| Formula | Space group | Method | Result |
|---|---|---|---|
| Co<sub>2</sub>HTeO<sub>6</sub> | P1, no. 1 | r²SCAN+U | volume of the unit cell 106.8 Å³; number of atoms in the cell 10 |
| MoPt2-type VPt<sub>2</sub> | - | DFT-PBEsol | unit cell volume (Z = 2) 84.98 Å³ |
| Ag<sub>4</sub>RuO<sub>5</sub> | P-1, no. 2 | DFT-r2SCAN | unit cell volume (Z = 2) 301.4 Å³; volume per atom 15.07 Å³ |
| YHBr2 | P63/mmc | HSE06+D3 | volume of the unit cell (Z = 2) 180.7 Å³ |